Calculated properties

At the HSEsol level, half-Heusler ErPdBi shows a volume of the unit cell (Z = 4) of 282.1 Å³.

According to DFT-r2SCAN, orthorhombic CsLiAm2O4 (Cmcm, no. 63) has a volume of the unit cell of 524.2 Å³ and a number of formula units Z of 4.

At the DFT-r2SCAN level, Sc2Mn3Ru (P63/mmc) shows a volume of the unit cell of 195.2 Å³ and a number of formula units Z of 2.

According to MACE-MPA-0 (machine-learned potential), CdMg3Zn2O6 (P1) has a volume of the unit cell (12 atoms) of 154.9 Å³.

At the DFT-PBE level, rhombohedral RuCoNi2Al4 (R-3m, no. 166) shows a volume of the unit cell (hexagonal axes) of 297.9 Å³ and a number of formula units Z of 3.

According to MACE-MPA-0 (machine-learned potential), tetragonal TaNbW3 (I4mm, no. 107) has a volume of the unit cell (10 atoms) of 168.4 Å³.

According to DFT-PBEsol, cubic Rb2PtF6 (Fm-3m, no. 225) has a volume of the unit cell of 631.2 Å³, a number of formula units Z of 4 and a volume per atom of 17.53 Å³.

At the r2SCAN+D3(BJ) level, orthorhombic TaWMo2Se8 (Pmm2, no. 25) shows a volume of the unit cell (12 atoms) of 250.1 Å³.